{"formula": "C2/m CuAl (001)/P6/mmm NbAu2 (10-10) interface", "xc": "r2SCAN+rVV10", "work of separation [J/m2]": 3.82, "shortest film–substrate distance [Å]": 2.60, "contact potential difference (CPD) [eV]": -0.16}